Calculated properties

DFT (LDA) gives In3BSb4 (space group P-43m) a unit-cell volume of 230.5 Å³, a number of formula units Z of 1 and a volume per atom of 28.82 Å³.
CHGNet 0.3.0 (machine-learned potential) gives Ti2HfSr3O9 (space group P4/mmm) a unit-cell volume of 194.5 Å³ and a number of atoms in the cell of 15.
r2SCAN+rVV10 predicts that HgXe (space group Pm-3m) has a unit-cell volume (Z = 1) of 92.46 Å³ and a volume per atom of 46.23 Å³.
r2SCAN+U gives TiSrO2 (space group R-3) a unit-cell volume (hexagonal axes) of 1020 Å³ and a number of atoms in the cell of 72.
SevenNet-l3i5 (machine-learned potential) gives SnNiO3 (space group R-3) a unit-cell volume (hexagonal axes) of 347.1 Å³ and a number of atoms in the cell of 30.
GFN1-xTB (tight binding) gives Bi6Se4S2Te3 (space group Cm) a unit-cell volume (30 atoms) of 790.2 Å³ and a volume per atom of 26.34 Å³.
MACE-MPA-0 (machine-learned potential) predicts that Ge2BiSbTe5 (space group Cm) has a unit-cell volume of 594.1 Å³, a number of atoms in the cell of 18 and a volume per atom of 33.01 Å³.
rev-vdW-DF2 gives GaNbSi (space group Cmcm) a unit-cell volume of 186.4 Å³, a number of formula units Z of 4 and a volume per atom of 15.53 Å³.
DFT (r2SCAN) gives InCuS2 (space group P3m1) a unit-cell volume of 85.15 Å³ and a number of atoms in the cell of 4.
DFT (r2SCAN) predicts that Mg2CdS3 (space group Fdd2) has a unit-cell volume of 2258 Å³ and a number of atoms in the cell of 96.
r2SCAN+U gives FeBaF6 (space group C2/m) a unit-cell volume (16 atoms) of 224.3 Å³ and a volume per atom of 14.02 Å³.
r2SCAN+rVV10 predicts that SrBrCl (space group P21/m) has a unit-cell volume (Z = 2) of 191.5 Å³ and a volume per atom of 31.92 Å³.
DFT (r2SCAN) predicts that hexagonal NiSb has a unit-cell volume (4 atoms) of 68.47 Å³.
r2SCAN+D3(BJ) gives Mg4NbRh5 (space group P4/mmm) a unit-cell volume of 148.3 Å³, a number of atoms in the cell of 10 and a volume per atom of 14.83 Å³.
DFT (LDA) gives Cu2PN2Br (space group P-6m2) a unit-cell volume of 67.58 Å³, a number of formula units Z of 1 and a volume per atom of 11.26 Å³.
r2SCAN+rVV10 gives diopside (MgCaSi2O6) (space group C2/c) a unit-cell volume of 434.8 Å³ and a number of atoms in the cell of 40.
DFT (r2SCAN) predicts that LaCaCsCl6 (space group P312) has a unit-cell volume of 346.0 Å³ and a number of atoms in the cell of 9.
DFT (r2SCAN) predicts that Ta3GeC (space group Cmcm) has a unit-cell volume (20 atoms) of 290.6 Å³ and a volume per atom of 14.53 Å³.
DFT-PBE predicts that LuRbO2 (space group R-3m) has a unit-cell volume (hexagonal axes, Z = 3) of 201.7 Å³ and a volume per atom of 16.81 Å³.
rev-vdW-DF2 gives Mo2SSeTe2 (space group P3m1) a unit-cell volume of 132.7 Å³, a number of formula units Z of 1 and a volume per atom of 22.12 Å³.
DFT-PBEsol gives SnTi (space group P63/mmc) a unit-cell volume of 104.4 Å³, a number of formula units Z of 2 and a volume per atom of 26.11 Å³.
DFT (r2SCAN) predicts that Ag4Cu8PtP3S16 (space group P1) has a unit-cell volume of 598.1 Å³ and a number of atoms in the cell of 32.
SG4 gives ordered Cs0.625Na0.375Te (space group Cm) (remark: doubtful: the cells may differ in a second way, such as a distortion that only some of them made, so their differences needn't come from the stated change) a unit-cell volume (32 atoms) of 1285 Å³.
SevenNet-l3i5 (machine-learned potential) predicts that VTaLi2O6 (space group P4/m) has a unit-cell volume (Z = 1) of 108.0 Å³.